First-principles data

[r2SCAN] EuAl2S4 in Cccm: shear modulus = 27 GPa, Young's modulus = 66 GPa
[r2SCAN] K3GeClF6 in P6_3mc, #186: shear modulus = 13 GPa, Young's modulus = 34 GPa
[r2SCAN] FeBeB in P4/nmm, #129: shear modulus = 175 GPa, Young's modulus = 414 GPa
[PBE] LiGaO2 in I41/amd: shear modulus = 83 GPa, Young's modulus = 203 GPa
[r2SCAN+U] NaMnO2 in Cmcm, #63: shear modulus = 63.1 GPa, Young's modulus = 157 GPa
[r2SCAN] YPd2B2 in C2/c, #15: shear modulus = 56 GPa, Young's modulus = 151 GPa
[r2SCAN] EuYbPCl in R3m, #160: shear modulus = 29.2 GPa, Young's modulus = 70 GPa
[r2SCAN+rVV10] ThSbTe in I4/mmm, #139: shear modulus = 39 GPa, Young's modulus = 100 GPa
[r2SCAN] WC-type VN: shear modulus = 279 GPa, Young's modulus = 664 GPa [experiment: VN (Fm-3m): shear modulus 159 GPa (isotropic average); VN (NaCl type, Fm-3m): Young's modulus 357 GPa]
[PBE] YPt2B in P6_222, #180: shear modulus = 51.8 GPa, Young's modulus = 140 GPa
[r2SCAN+rVV10] NaAg3S2 in C2/m: shear modulus = 11 GPa, Young's modulus = 30 GPa
[r2SCAN] SrYPb in I4/mmm, #139, nonmagnetic calculation: shear modulus = 27 GPa, Young's modulus = 65 GPa